Ca2MnInO5 [No. 4] / r2SCAN+U shifted to the HSE06 gap / long-wavelength index of refraction 1.98 / electronic part of the relative permittivity (ε_el) 3.93 / 589 nm refractive index 2.04 / optical birefringence (λ → ∞) 0.099 / refractive-index anisotropy at 589 nm 0.110 / V_d 20
Tl(BF4)F [No. 2] / r2SCAN shifted to the HSE06 gap / long-wavelength index of refraction 1.52 / electronic part of the relative permittivity (ε_el) 2.31 / 589 nm refractive index 1.54 / optical birefringence (λ → ∞) 0.098 / refractive-index anisotropy at 589 nm 0.114 / V_d 32
CaZn3O4 [No. 8] / r2SCAN shifted to the HSE06 gap / long-wavelength index of refraction 1.90 / electronic part of the relative permittivity (ε_el) 3.60 / 589 nm refractive index 1.96 / optical birefringence (λ → ∞) 0.024 / refractive-index anisotropy at 589 nm 0.031 / V_d 15
Rb2NiSnBr6 [Fm-3m] / r2SCAN+U+rVV10 shifted to the HSE06 gap / long-wavelength index of refraction 2.19 / electronic part of the relative permittivity (ε_el) 4.81 / 589 nm refractive index 2.76 / direct absorption edge (α = 1 μm⁻¹) 2.13 eV / calculated energy difference ΔE (absorption onset minus band gap) 0.13 eV / direct absorption edge (α = 10 μm⁻¹) 2.31 eV
Co3MnO8 [No. 186] / r2SCAN+U shifted to the HSE06 gap / long-wavelength index of refraction 2.88 / electronic part of the relative permittivity (ε_el) 8.28 / 589 nm refractive index 3.24 / optical birefringence (λ → ∞) 0.146 / refractive-index anisotropy at 589 nm 0.184 / direct absorption edge (α = 1 μm⁻¹) 2.51 eV
AgPuF5 [No. 15] / r2SCAN shifted to the HSE06 gap / long-wavelength index of refraction 1.73 / electronic part of the relative permittivity (ε_el) 3.00 / 589 nm refractive index 1.78 / optical birefringence (λ → ∞) 0.099 / refractive-index anisotropy at 589 nm 0.147 / V_d 13
K3DySi2O7 [P63/mcm] / r2SCAN shifted to the HSE06 gap / long-wavelength index of refraction 1.61 / electronic part of the relative permittivity (ε_el) 2.59 / 589 nm refractive index 1.62 / optical birefringence (λ → ∞) 0.001 / refractive-index anisotropy at 589 nm 0.001 / V_d 62
Fr2CuMnCl6 [I4/mmm] / r2SCAN+U+rVV10 shifted to the HSE06 gap / long-wavelength index of refraction 2.09 / electronic part of the relative permittivity (ε_el) 4.35 / 589 nm refractive index 2.74 / optical birefringence (λ → ∞) 0.329 / refractive-index anisotropy at 589 nm 1.057 / direct absorption edge (α = 1 μm⁻¹) 1.90 eV
Cs2ScF5 [P4/mmm] / r2SCAN shifted to the HSE06 gap / long-wavelength index of refraction 1.45 / electronic part of the relative permittivity (ε_el) 2.11 / 589 nm refractive index 1.46 / optical birefringence (λ → ∞) 0.014 / refractive-index anisotropy at 589 nm 0.015 / V_d 78
C14H15NO7 [No. 4] / r2SCAN+rVV10 shifted to the HSE06 gap / long-wavelength index of refraction 1.74 / electronic part of the relative permittivity (ε_el) 3.02 / 589 nm refractive index 1.79 / optical birefringence (λ → ∞) 0.330 / refractive-index anisotropy at 589 nm 0.413 / V_d 17
P3Te2O12 [No. 148] / r2SCAN shifted to the HSE06 gap / long-wavelength index of refraction 1.91 / electronic part of the relative permittivity (ε_el) 3.66 / 589 nm refractive index 1.76 / optical birefringence (λ → ∞) 0.023
C11H11N5O7 [P-1] / r2SCAN+rVV10 shifted to the HSE06 gap / long-wavelength index of refraction 1.87 / electronic part of the relative permittivity (ε_el) 3.51 / 589 nm refractive index 2.03 / optical birefringence (λ → ∞) 0.618 / refractive-index anisotropy at 589 nm 0.824 / direct absorption edge (α = 1 μm⁻¹) 2.71 eV